With DFT (r2SCAN), we obtain for KPH2S2 in C2/c a unit cell volume (24 atoms) of 531.8 Å³ and a volume per atom of 22.16 Å³.

With DFT (r2SCAN), we obtain for CaBe2Ge2-type SrPd2Sb2 a unit-cell volume of 234.6 Å³ and a number of atoms in the cell of 10.